r2SCAN run on lanthanum yttriate (LaYO3) (P21/m) finished: unit cell volume (10 atoms) = 149.2 Å³